Calculated properties

At the DFT-r2SCAN level, Pd2Pt3In (space group Fddd, No. 70) (remark: metallic, and in good metals electrons carry most of the heat) shows a Pugh's ratio B/G of 3.44, a speed of sound (longitudinal) of 4.25 km/s, a sound velocity vT (shear mode) of 1.94 km/s, a Debye velocity of 2.19 km/s, a θ_Debye of 260 K and a κL,min of 0.72 W/m-K.